Calculated properties

We ran AM05 on O6 Sn1 Sr2 Ta1 in P4/mmm, no. 123 and found that its volume of the unit cell (10 atoms) is 143.9 Å³.
When Co1 Pd1 Si1 in P4/nmm, no. 129 is calculated with SevenNet-0 (machine-learned potential), the unit cell volume (Z = 2) is 77.04 Å³ and the volume per atom is 12.84 Å³.
When Ag1 Mg1 Y2 in P4/mmm, no. 123 is calculated with DFT (r2SCAN), the volume of the conventional unit cell (4 atoms) is 102.5 Å³.
When Cu1 O1 Se1 Y1 in R3̄m, no. 166 is calculated with r²SCAN+rVV10, the cell volume V (hexagonal axes, 24 atoms) is 395.5 Å³.
We ran PET-OMat-S (machine-learned potential) on bornhardtite (Co₃Se₄) and found that its unit cell volume (Z = 8) is 953.7 Å³ and its volume per atom is 17.03 Å³.
We ran DFT-PBEsol on Li1 Na1 Se1 in F4̄3m, no. 216 and found that its cell volume V is 265.4 Å³ and its number of atoms in the cell is 12.
When AlSb in F-43m is calculated with AFQMC, the cell volume V (Z = 4) is 231.1 Å³.
When Ga2 Ho1 in Fd3̄m, no. 227 is calculated with BEEF-vdW (remark: doubtful: the cell isn't fully relaxed), the unit cell volume (Z = 8) is 494.6 Å³.
When K2AgVSe4 in Fddd is calculated with DFT-PBE, the unit cell volume is 1933 Å³, the number of atoms in the cell is 64 and the volume per atom is 30.20 Å³.
When Hg3 Pb1 in Cmmm, no. 65 is calculated with DFT-PBEsol, the cell volume V (Z = 2) is 208.5 Å³ and the volume per atom is 26.06 Å³.
We ran DFT (LDA) on CaCl2 in Fm-3m and found that its unit-cell volume (12 atoms) is 276.8 Å³.
When As1 O3 Sr1 in Cm, no. 8 is calculated with DFT (r2SCAN), the conventional cell volume is 327.8 Å³, the number of atoms in the cell is 20 and the volume per atom is 16.39 Å³.
When B4 C2 Ce2 Co1 Ir3 in C222, no. 21 is calculated with DFT-PBEsol, the cell volume V is 289.7 Å³, the number of formula units Z is 2 and the volume per atom is 12.07 Å³.
We ran DFT-PBE on Ge1 Sb2 Se1 Sn1 Te4 in Cm, no. 8 and found that its volume of the unit cell is 589.8 Å³ and its number of atoms in the cell is 18.
We ran SevenNet-l3i5 (machine-learned potential) on As1 Ga2 P1 in P3m1, no. 156 and found that its cell volume V is 88.60 Å³ and its number of formula units Z is 1.
When Ge4 N8 Si1 Sn1 in C2/m, no. 12 is calculated with rev-vdW-DF2, the unit-cell volume is 298.2 Å³ and the number of atoms in the cell is 28.
When Nb3 Pd1 S6 in R3̄, no. 148 is calculated with DFT (r2SCAN), the unit cell volume (hexagonal axes, 30 atoms) is 555.6 Å³.
We ran DFT (LDA) on Al1 As1 Ga1 P1 in I2₁2₁2₁, no. 24 and found that its unit cell volume is 336.5 Å³, its number of formula units Z is 4 and its volume per atom is 21.03 Å³.
When Cu2 In5 P4 S4 Sc1 in I4̄2m, no. 121 is calculated with hybrid DFT (HSE06), the cell volume V is 755.8 Å³ and the number of formula units Z is 2.
When beta-PtAl is calculated with BLYP, the volume of the conventional unit cell is 31.26 Å³ and the number of atoms in the cell is 2.
We ran DFT (r2SCAN) on LiTaO3 in P6322 and found that its volume of the unit cell (Z = 2) is 98.01 Å³.
We ran DFT (r2SCAN) on Ag2 Er3 Ga9 in Immm, no. 71 and found that its cell volume V is 518.0 Å³, its number of formula units Z is 2 and its volume per atom is 18.50 Å³.
We ran DFT (r2SCAN) on Al4 Ga1 N5 in Immm, no. 71 and found that its cell volume V is 169.4 Å³ and its number of atoms in the cell is 20.
When Si1 Sn1 in P6₃mc, no. 186 is calculated with DFT-PBEsol, the conventional cell volume (4 atoms) is 107.6 Å³ and the volume per atom is 26.91 Å³.